[r²SCAN] Ga2GeV12S24 in Imm2, no. 44: opposite-spin valence band edge below the VBM = 0.24 eV, opposite-spin conduction band edge above the CBM = 0.27 eV
[r2SCAN+rVV10] potassium tetrasulfide (KS2) in I-42d, no. 122: first-neighbor distance r(S–S) = 2.07 Å, distance between the nearest potassium and sulfur atoms = 3.06 Å
[r²SCAN] lutetium pyrogermanate (Lu2Ge2O7) in P-1, no. 2: m_e* (13° from a*) = 0.37 m0, effective electron mass at 17° to the [111] direction = 0.40 m0, effective electron mass at 21° to the [01−1] direction = 0.46 m0
[r²SCAN] amorphous As12S48Se40 (remark: a learned potential made the glass): static dielectric constant ε_0 = 7.171